Simulation summary

BaSrF4 (P4/nmm), m/n superlattice, m = 2, n = 2
functional: HSE06+BSE
E_b^exc of the direct-exciton ground state: 1.356 eV
energy of the first bright exciton: 7.465 eV
refractive index at 589 nm including excitonic effects: 1.581